Simulation summary

| compound | space group | functional | remark | result |
|---|---|---|---|---|
| CCl₂F₃I | #64 | rVV10 | - | unit-cell volume (Z = 8) 1162 Å³ |
| intermetallic RuIrNiAl₃ | #99 | SevenNet-l3i5 (machine-learned potential) | - | unit-cell volume 79.40 Å³; number of atoms in the cell 6; volume per atom 13.23 Å³ |
| SrMnAsBi | #139 | PET-OMat-S (machine-learned potential) | - | unit-cell volume (Z = 4) 433.4 Å³; volume per atom 27.08 Å³ |
| intermetallic Ba₈Cu₅AuZn₂ | #42 | PET-OMAD-S (machine-learned potential) | doubtful: it relaxed to a cell whose proportions differ from the given one's by over 8% | unit-cell volume (64 atoms) 1985 Å³; volume per atom 31.02 Å³ |
| HfGe2Si3N8 | Pm | DFT (PBEsol) | - | unit-cell volume (Z = 1) 167.6 Å³; volume per atom 11.97 Å³ |
| α-Sn₂Pd | - | PET-MAD (a learned potential that was trained on r²SCAN), at its own relaxed structure and not DFT's | - | unit-cell volume (48 atoms) 1056 Å³ |
| cesium potassium zirconium fluoride (CsKZrF₆) | #216 | DFT (r2SCAN) | - | unit-cell volume 792.0 Å³; number of formula units Z 4; volume per atom 22.00 Å³ |
| Fe3RhPt6 | P21/m | DFT (r2SCAN) | - | unit-cell volume (Z = 2) 288.6 Å³; volume per atom 14.43 Å³ |